Calculated properties

## SrSc3(BO3)4 [R32]
r2SCAN results
volume of the unit cell (hexagonal axes): 678.0 Å³
number of formula units Z: 3

## Mo<sub>2</sub>W [#12]
PBEsol results
volume of the unit cell (12 atoms): 185.4 Å³

## α-quartz SiO2 [P3221]
Tersoff (force field) results
volume of the unit cell (9 atoms): 123.6 Å³

## H<sub>4</sub>Mg<sub>3</sub>O<sub>5</sub> [#164]
MACE-MPA-0+D3(BJ) (machine-learned potential) results
volume of the unit cell (Z = 1): 99.56 Å³

## 1T-SiTe<sub>2</sub>
HSE06 results
volume of the unit cell (Z = 1): 88.70 Å³

## C<sub>2</sub>Ga<sub>2</sub>Nb<sub>3</sub>V [#156]
MACE-MPA-0 (machine-learned potential) results
volume of the unit cell (Z = 1): 112.3 Å³

## AuBr<sub>3</sub>ClFe [#1]
rev-vdW-DF2 results
volume of the unit cell: 176.1 Å³
number of formula units Z: 1
volume per atom: 29.35 Å³

## BaLa<sub>2</sub>Se<sub>3</sub> [#164]
r2SCAN results
volume of the unit cell (6 atoms): 184.5 Å³

## Na4MgSi2Se6 [C2]
PBEsol results
volume of the unit cell: 603.1 Å³
number of atoms in the cell: 26

## Ti4MnRh3 [P4/mmm]
r2SCAN results
volume of the unit cell: 114.0 Å³
number of formula units Z: 1
volume per atom: 14.25 Å³

## GeSc<sub>2</sub>Te<sub>4</sub> [#119]
PBEsol results
volume of the unit cell (14 atoms): 391.5 Å³
volume per atom: 27.97 Å³

## KSnSb [R3m]
PET-OMat-S+D3(BJ) (machine-learned potential) results
volume of the unit cell (hexagonal axes, Z = 3): 323.4 Å³

## MoSSe<sub>3</sub>Ta [#156]
PBE+D3(BJ) results
volume of the unit cell: 119.3 Å³
number of atoms in the cell: 6

## Ca<sub>2</sub>IrLa<sub>2</sub> [#123]
r2SCAN+SOC results
volume of the unit cell: 185.3 Å³
number of atoms in the cell: 5

## LaSbTe [#129]
PBEsol results
volume of the unit cell (6 atoms): 180.3 Å³

## Ta3NbCN3 [Pm]
r2SCAN results
volume of the unit cell (Z = 1): 87.53 Å³
volume per atom: 10.94 Å³